First-principles data

Formula	Functional	Remark	Result
1L-MoSeTe/1L-PtSTe	r2SCAN+rVV10 with HSE06 band edges	this method failed a lab check: barrier for holes	valence band offset ΔE_v (positive if lower in MoSeTe) 0.091 eV
1L-SnSe2/1L-W0.75Mo0.25Te2	r2SCAN+rVV10 with HSE06 band edges	unreliable, as it has next to no gap; this method failed a lab check: barrier for holes	valence band offset ΔE_v (positive if lower in SnSe2) 1.307 eV
1L-MoTe2/1L-MoSe2	r2SCAN+rVV10 with HSE06 band edges	this method failed a lab check: barrier for holes	valence band offset ΔE_v (positive if lower in MoTe2) -0.473 eV
1L-GeS/1L-HfNBr	r2SCAN+rVV10 with HSE06 band edges	this method failed a lab check: barrier for holes	valence band offset ΔE_v (positive if lower in GeS) -1.54 eV